DFT results

rhombohedral Cr1 O24 P6 Ta3 [#146]; r2SCAN+U and HSE06 (remark: signs depend on the cell's orientation); piezoelectric charge coefficient d11 0.2 pC/N; piezoelectric charge coefficient d14 0.9 pC/N; piezoelectric charge coefficient d15 1.4 pC/N; piezoelectric charge coefficient d22 0.5 pC/N; piezoelectric charge coefficient d31 0.6 pC/N; piezoelectric charge coefficient d33 -1.2 pC/N
MgGa2GeN4 [I-42m]; DFT-r2SCAN (remark: signs depend on the cell's orientation); piezoelectric charge coefficient d14 -2.8 pC/N; piezoelectric charge coefficient d36 -4.2 pC/N
SrAl2SiO3N2 [P212121]; DFT-r2SCAN (remark: signs depend on the cell's orientation); piezoelectric charge coefficient d14 3.5 pC/N; piezoelectric charge coefficient d25 4.0 pC/N; piezoelectric charge coefficient d36 -0.3 pC/N
orthorhombic Be1 S2 Zn1 [#31]; DFT-r2SCAN (remark: signs depend on the cell's orientation); piezoelectric charge coefficient d15 1.1 pC/N; piezoelectric charge coefficient d24 0.3 pC/N; piezoelectric charge coefficient d31 0.2 pC/N; piezoelectric charge coefficient d32 -0.2 pC/N; piezoelectric charge coefficient d33 -0.1 pC/N
monoclinic Al14 Ca11 O32 [#5]; DFT-r2SCAN (remark: signs depend on the cell's orientation); piezoelectric charge coefficient d14 -0.4 pC/N; piezoelectric charge coefficient d16 3.5 pC/N; piezoelectric charge coefficient d21 1.4 pC/N; piezoelectric charge coefficient d22 0.7 pC/N; piezoelectric charge coefficient d23 -2.0 pC/N; piezoelectric charge coefficient d25 0.0 pC/N
Lu(CH3ON)2(HCO2)3 [C2]; DFT-r2SCAN (remark: signs depend on the cell's orientation); piezoelectric charge coefficient d34 1.8 pC/N; piezoelectric charge coefficient d36 4.6 pC/N
hexagonal Na6 P4 W1 [#186]; DFT-r2SCAN (remark: signs depend on the cell's orientation); piezoelectric charge coefficient d15 1.4 pC/N; piezoelectric charge coefficient d31 4.3 pC/N; piezoelectric charge coefficient d33 -11.9 pC/N
Co2PdRhO6 [R3]; r2SCAN+U and HSE06 (remark: signs depend on the cell's orientation); piezoelectric charge coefficient d11 -1.7 pC/N; piezoelectric charge coefficient d14 -1.3 pC/N; piezoelectric charge coefficient d15 -2.2 pC/N; piezoelectric charge coefficient d22 -0.3 pC/N; piezoelectric charge coefficient d31 -1.0 pC/N; piezoelectric charge coefficient d33 1.5 pC/N
SrZnOS [P63mc]; DFT-r2SCAN (remark: signs depend on the cell's orientation); piezoelectric charge coefficient d15 12.1 pC/N; piezoelectric charge coefficient d31 4.7 pC/N; piezoelectric charge coefficient d33 -8.2 pC/N
monoclinic O9 P2 Te2 [#9]; DFT-r2SCAN (remark: signs depend on the cell's orientation); piezoelectric charge coefficient d31 -1.1 pC/N; piezoelectric charge coefficient d32 -4.3 pC/N; piezoelectric charge coefficient d33 6.2 pC/N; piezoelectric charge coefficient d35 -3.9 pC/N
cubic Cu3 La3 Sb4 [#220]; DFT-r2SCAN (remark: signs depend on the cell's orientation); piezoelectric charge coefficient d14 -8.6 pC/N
zincblende MgTe; r2SCAN+rVV10 and r2SCAN (remark: signs depend on the cell's orientation); piezoelectric charge coefficient d14 7.8 pC/N
V4O7F5 [P1]; r2SCAN+U and HSE06 (remark: signs depend on the cell's orientation); piezoelectric charge coefficient d21 -6.7 pC/N; piezoelectric charge coefficient d22 2.2 pC/N; piezoelectric charge coefficient d23 2.4 pC/N; piezoelectric charge coefficient d24 -29.7 pC/N; piezoelectric charge coefficient d25 15.7 pC/N; piezoelectric charge coefficient d26 21.8 pC/N
tetragonal Ge1 Hg2 Se4 [#82]; r2SCAN+rVV10 and r2SCAN (remark: signs depend on the cell's orientation); piezoelectric charge coefficient d14 17.9 pC/N; piezoelectric charge coefficient d15 -0.9 pC/N; piezoelectric charge coefficient d31 -5.8 pC/N; piezoelectric charge coefficient d36 10.8 pC/N
monoclinic Al2 In1 N3 [#9]; DFT-r2SCAN (remark: signs depend on the cell's orientation); piezoelectric charge coefficient d11 1.6 pC/N; piezoelectric charge coefficient d12 -1.8 pC/N; piezoelectric charge coefficient d13 0.1 pC/N; piezoelectric charge coefficient d15 1.9 pC/N; piezoelectric charge coefficient d24 1.9 pC/N; piezoelectric charge coefficient d26 -3.5 pC/N
tetragonal Ga1 Rh2 Sb1 Ta2 [#122]; DFT-r2SCAN (remark: signs depend on the cell's orientation); piezoelectric charge coefficient d14 3.5 pC/N; piezoelectric charge coefficient d36 3.9 pC/N
tetragonal Cu2 S4 Si1 Sr1 [#121]; DFT-r2SCAN (remark: signs depend on the cell's orientation); piezoelectric charge coefficient d14 -8.8 pC/N; piezoelectric charge coefficient d36 -8.9 pC/N
triclinic Ca1 O12 Ti4 Y3 [#1]; r2SCAN+U and HSE06 (remark: signs depend on the cell's orientation); piezoelectric charge coefficient d11 -0.5 pC/N; piezoelectric charge coefficient d12 0.3 pC/N; piezoelectric charge coefficient d13 -0.8 pC/N; piezoelectric charge coefficient d14 0.1 pC/N; piezoelectric charge coefficient d15 0.3 pC/N; piezoelectric charge coefficient d16 0.6 pC/N
tetragonal Ga2 Se1 Si1 [#122]; DFT-r2SCAN (remark: signs depend on the cell's orientation); piezoelectric charge coefficient d14 8.5 pC/N; piezoelectric charge coefficient d36 7.8 pC/N
BaSc2O(BO3)2 [R32]; DFT-r2SCAN (remark: signs depend on the cell's orientation); piezoelectric charge coefficient d11 4.9 pC/N; piezoelectric charge coefficient d14 -15.4 pC/N
triclinic La2 O7 Si2 [#1]; DFT-r2SCAN (remark: signs depend on the cell's orientation); piezoelectric charge coefficient d21 -1.1 pC/N; piezoelectric charge coefficient d22 0.4 pC/N; piezoelectric charge coefficient d23 2.5 pC/N; piezoelectric charge coefficient d24 0.5 pC/N; piezoelectric charge coefficient d25 3.1 pC/N; piezoelectric charge coefficient d26 4.2 pC/N
triclinic O11 Sn4 Sr4 [#1]; DFT-r2SCAN (remark: signs depend on the cell's orientation); piezoelectric charge coefficient d31 2.7 pC/N; piezoelectric charge coefficient d32 -2.8 pC/N; piezoelectric charge coefficient d33 5.4 pC/N; piezoelectric charge coefficient d34 0.3 pC/N; piezoelectric charge coefficient d35 1.3 pC/N; piezoelectric charge coefficient d36 -17.6 pC/N
monoclinic Cu2 In2 S1 Te3 [#5]; r2SCAN+rVV10 and r2SCAN (remark: signs depend on the cell's orientation); piezoelectric charge coefficient d14 1.0 pC/N; piezoelectric charge coefficient d16 -1.2 pC/N; piezoelectric charge coefficient d21 0.3 pC/N; piezoelectric charge coefficient d22 0.1 pC/N; piezoelectric charge coefficient d23 0.8 pC/N; piezoelectric charge coefficient d25 -0.1 pC/N
trigonal Eu1 Li2 O4 Si1 [#152]; PBEsol+U (remark: signs depend on the cell's orientation); piezoelectric charge coefficient d11 1.6 pC/N; piezoelectric charge coefficient d14 -1.0 pC/N